| Formula | Space group | Theory | Remark | Result |
|---|---|---|---|---|
| Sc1 Sr1 Zn4 | P6/mmm, #191 | r2SCAN meta-GGA | - | (ρλ)_max (worst transport axis) 34.3 ×10⁻¹⁶ Ω m² |
| a-Al30.3Zr8.1O61.6 | - | r²SCAN+rVV10 | a learned potential made the glass | mass per unit volume 3.810 g/cm^3; Young's modulus (Y) 141.711 GPa; mean cation coordination number 5.088; average bond distance 1.900 Å; energy of formation from the elements -3.312 eV/atom |
| Gd1 O8 Rb1 Te2 | C2/c, #15 | r2SCAN meta-GGA | - | Te–O nearest-neighbor distance 1.84 Å; Gd–O nearest-neighbor distance 2.22 Å; Rb–O nearest-neighbor distance 2.84 Å |
| Cl48 Eu1 Pb7 Th8 | P-3, #147 | r²SCAN+rVV10 | - | bulk elastic modulus 20 GPa |
| Mn2 Mo1 | Fd-3m, #227 | r2SCAN meta-GGA | - | ωp 2.28 eV; vF,rms 2.05 ×10⁵ m/s; resistivity–mean free path product (ρλ) 20.8 ×10⁻¹⁶ Ω m² |
| Cu2 Ga3 | C2/c, #15 | r2SCAN meta-GGA | - | average Bader volume per Cu atom 13.4 Å³; average Bader volume per Ga atom 15.9 Å³ |
| Ag1 Ba1 F6 Sc1 | P-31c, #163 | r2SCAN meta-GGA | - | E_hull 68 meV per atom; cohesive energy Ec 5.10 eV/atom; crystal density 4.14 g/cm^3 |
| Fm-3m Au(111) on Fm-3m Tl2PtCl6(111) | - | r²SCAN+rVV10 | - | minimum interfacial distance 2.71 Å; interface dipole -0.101 eV |